Calculated properties

Within r2SCAN+rVV10, tantalum trisulphide [P2₁/m, No. 11] is found to have a unit cell volume of 144.4 Å³, a number of atoms in the cell of 8 and a volume per atom of 18.05 Å³.

La₂Al₂Ge₂C [C2/m, No. 12] was studied in r2SCAN, where its unit cell volume (14 atoms) equals 291.5 Å³.

zinc monosulfide [P6₃/mmc, No. 194] was studied in PBE, where its unit cell volume (4 atoms) equals 66.82 Å³.

Within r2SCAN, LuCu₂RhS₄ [Pmc2₁, No. 26] is found to have a unit cell volume (Z = 2) of 281.0 Å³.